DFT results

- magnesium cadmium mercury telluride MgCdHg2Te4 (space group I-4m2): PBEsol volume 27 Å³/atom